Simulation summary

| formula | symmetry | method | result |
|---|---|---|---|
| rhombohedral diantimony trisulfide (Sb2S3) | #166 | SevenNet-l3i5+D3(BJ) (machine-learned potential) | unit cell volume (hexagonal axes, 15 atoms) 345.6 Å³ |
| monoclinic GdBrCl | #6 | r²SCAN+rVV10 | unit cell volume (Z = 2) 171.5 Å³ |
| Hg2Al3GaTe8 | C2 | PET-OMAD-S (machine-learned potential) | unit cell volume 883.3 Å³; number of atoms in the cell 28 |
| tetragonal Zr3O4TeS | #107 | r²SCAN+rVV10 | unit cell volume (Z = 2) 273.4 Å³ |
| tetragonal sodium hyperoxide (NaO2) | #136 | GGA-PBEsol | unit cell volume (6 atoms) 77.11 Å³; volume per atom 12.85 Å³ |
| trigonal titanium monoaluminide (TiAl) | #164 | SevenNet-l3i5 (machine-learned potential) | unit cell volume (Z = 2) 66.78 Å³ |
| trigonal NbSSe | #156 | PBE+D3(BJ) | unit cell volume 239.5 Å³; number of formula units Z 4 |
| cubic CaPt4Sn12 | #204 | r²SCAN | unit cell volume 848.0 Å³; number of formula units Z 2; volume per atom 24.94 Å³ |
| orthorhombic NbIr2Co | #63 | MACE-MPA-0 (machine-learned potential) | unit cell volume (Z = 4) 226.9 Å³; volume per atom 14.18 Å³ |
| In2Se | Pnnm | r²SCAN | unit cell volume 684.0 Å³; number of formula units Z 8 |
| cubic Ba2InPO6 | #225 | SevenNet-0 (machine-learned potential) | unit cell volume 517.6 Å³; number of atoms in the cell 40 |
| monoclinic Na2Ag2F9 | #5 | r²SCAN | unit cell volume (26 atoms) 368.9 Å³; volume per atom 14.19 Å³ |